First-principles data

* Au5Ge2Bi2 in C2/m: DFT (r2SCAN) width of the hyperbolic region 0.00 eV, mean interband ε″ (800–2500 nm) 48
* YCo3ZnB in P6/mmm: DFT (r2SCAN) width of the hyperbolic region 0.00 eV, mean interband ε″ (800–2500 nm) 39